ordered AlSb0.125As0.875 in No. 216, self-trapped electron polaron
functional: DFT-r2SCAN
remark: no self-trapped carrier was found
energy gain upon self-trapping: 0.00 eV

Sr4Zr3TiO12 in No. 2, hole self-trapping
functional: DFT-r2SCAN
energy gain upon self-trapping: 0.68 eV
energy level above the valence band maximum: 1.81 eV
strain energy of the distorted lattice: 1.13 eV
activation energy for hopping: 0.28 eV

ordered GeSe0.875S0.125 in No. 2, self-trapped electron polaron
functional: r2SCAN+rVV10
remark: no self-trapped carrier was found
energy gain upon self-trapping: 0.00 eV

KLi4NbO5 in No. 2, self-trapped electron polaron
functional: DFT-r2SCAN
energy gain upon self-trapping: 0.87 eV
E_c − E_t: 1.99 eV
strain energy of the distorted lattice: 1.12 eV